First-principles data

r²SCAN run on BaCuTeF (P4/nmm) (remark: has imaginary modes) finished: electronic permittivity = 6.14, refractive index = 2.48, birefringence = 0.474, reflectance below the gap = 0.181, electronic polarisability = 13.9 Å³ per formula unit, highest polar longitudinal frequency = 328 cm-1